[PBEsol] potassium indium telluride (KInTe2) (space group I-4m2): cell volume (8 atoms) = 283.9 Å³
[PBEsol] Pd-Ag-Sn compound PdAg4Sn (space group C2/m): cell volume = 205.1 Å³, number of formula units Z = 2